First-principles data

With r2SCAN+rVV10, we obtain for a (010) slab of Hg3 Se2 Te1 in Cc an E_surf of 0.26 J/m^2.
With DFT (r2SCAN), we obtain for a (0001) slab of rhombohedral Al4C3 an E_surf of 1.22 J/m^2.
With r2SCAN+rVV10, we obtain for a (0001) slab of Cs1 Ho1 Te2 in R-3m an E_surf of 0.46 J/m^2.
With DFT (r2SCAN), we obtain for a (310) slab of Al1 W4 in I4/m an E_surf of 3.10 J/m^2.
Calculations on a (100) slab of Al1 Au1 La1 in Pnma (terminated by Au over Al) with DFT (r2SCAN) yield an E_surf of 1.26 J/m^2.
Calculations on a (201) slab of C3 Hf2 Ta2 in C2/m with DFT (r2SCAN) yield an E_surf of 2.59 J/m^2.
With DFT-PBEsol, we obtain for a (0001) slab of Al3 Ti4 in P6_3/m (6.7 Å film) an E_surf of 1.94 J/m^2.
Calculations on a (10-1) slab of Hg1 Na4 O3 in C2/c with DFT (r2SCAN) yield an E_surf of 0.47 J/m^2.
Calculations on a (100) slab of Bi1 Ir1 Se1 in P2_13 with DFT (r2SCAN) yield an E_surf of 0.97 J/m^2.
Calculations on a (100) slab of Al1 Cl3 in I4_132 with DFT (r2SCAN) yield an E_surf of 0.12 J/m^2.
With DFT (r2SCAN), we obtain for a (10-13) slab of Fe3 Mn3 Nb2 Si2 Zr2 in P-6m2 an E_surf of 2.29 J/m^2.
Calculations on a (100) slab of t-HfO2 (7.1 Å film) with DFT-PBEsol (remark: doubtful: the cells may differ in a second way, such as a distortion that only some of them made, so their differences needn't come from the stated change) yield an E_surf of 1.20 J/m^2.
With hybrid DFT (HSE06), we obtain for a (11-20) slab of Li2 Na2 P2 Sr1 in R-3m (4.4 Å film) an E_surf of 0.57 J/m^2.
Calculations on the (100) surface of Hf2TaMoSi2 in Pmn21 (3.5 Å film) with r2SCAN+SOC (remark: doubtful: it includes the strain energy of another functional's geometry) yield an E_surf of 2.64 J/m^2.
With r2SCAN+rVV10, we obtain for a (0001) slab of S1 Se2 Tl6 in P31m an E_surf of 0.21 J/m^2.
Calculations on the (321) surface of SrLa2Se4 in I-42d with DFT (r2SCAN) yield an E_surf of 0.64 J/m^2.
With DFT (r2SCAN), we obtain for the (100) surface of Cd3Zr2O7 in Cmc21 an E_surf of 1.02 J/m^2.
With DFT (r2SCAN), we obtain for a (100) slab of Al1 Fe3 in I4/mmm (6.0 Å film) (remark: doubtful: it includes the strain energy of another functional's geometry) an E_surf of 2.17 J/m^2.
Calculations on a (110) slab of ordered Ta0.25Nb0.75Ru in P4/mmm (8.6 Å film) with hybrid DFT (HSE06) (remark: doubtful: it includes the strain energy of another functional's geometry) yield an E_surf of 2.55 J/m^2.
With WC, we obtain for a (100) slab of Rh5 Ti1 in Cmmm (7.6 Å film) (remark: doubtful: it includes the strain energy of another functional's geometry) an E_surf of 2.79 J/m^2.
With DFT (r2SCAN), we obtain for the (103) surface of LuCrCoSi2 in P4/nmm an E_surf of 1.75 J/m^2.
With DFT (r2SCAN), we obtain for a (1-21) slab of Ag4 Au7 Pd1 in P-1 an E_surf of 0.94 J/m^2.
Calculations on a (001) slab of α-ZnP2 in P4_32_12 with DFT (r2SCAN) yield an E_surf of 0.62 J/m^2.
Calculations on a (110) slab of ordered Mg0.5Zn0.5Te in Pna2_1 with DFT (r2SCAN) yield an E_surf of 0.29 J/m^2.